Simulation summary

We ran r2SCAN+rVV10 on Pd3InAs3 (space group Pca2_1, No. 29) and found that its volume is 17.9 Å³ per atom.

We ran DFT-r2SCAN on a random alloy of ScxCa1−xSi (x = 0.233) (space group Cmcm, No. 63) and found that its volume is 22.2 Å³ per atom.